Computed values

| Compound | Symmetry | Case | Theory | Remark | Highest zone-center phonon [cm⁻¹] |
|---|---|---|---|---|---|
| CaCoFeF<sub>6</sub> (calcium cobalt iron fluoride) | No. 102 | - | r²SCAN+U | without LO-TO splitting | 494 |
| Ti2AgAl3 | R-3m | - | DFT-PBEsol | without LO-TO splitting | 526 |
| BaLaAgS<sub>3</sub> (barium lanthanum silver sulfide) | No. 63 | - | DFT-r2SCAN | without LO-TO splitting | 267 |
| BaMo<sub>2</sub>F<sub>8</sub> (barium molybdenum fluoride) | No. 71 | - | r²SCAN+U | without LO-TO splitting | 531 |
| ordered Al<sub>0.5</sub>In<sub>0.5</sub>F<sub>2</sub> | No. 15 | - | DFT-HSE06 | doubtful; without LO-TO splitting | 634 |
| NiP<sub>2</sub>TeO<sub>8</sub> | No. 11 | - | r²SCAN+U | has imaginary modes; without LO-TO splitting | 1261 |
| NbGaCl<sub>6</sub> (niobium gallium chloride) | No. 148 | - | DFT-PBEsol | without LO-TO splitting | 344 |
| Ca2SnF8 | C2/m | on the lattice of Sr2SnF8 | DFT-r2SCAN | without LO-TO splitting | 563 |
| NbIr | P4/mmm | -0.8% biaxial strain in the (110) plane | N12 | without LO-TO splitting | 205 |
| Ba2AuSb | Fm-3m | - | r²SCAN+rVV10 | without LO-TO splitting | 103 |
| RuPdAs (ruthenium palladium arsenide) | No. 216 | - | optB86b-vdW | without LO-TO splitting | 240 |
| δ-Pd2Al3 | P-3m1 | +2% biaxial strain in the (11-20) plane, other dimensions held | PET-OMat-S (machine-learned potential) | without LO-TO splitting | 293 |